First-principles data

[DFT (PBE)] ZrW2TiC4 [C2/m]: unit cell volume (16 atoms) = 175.2 Å³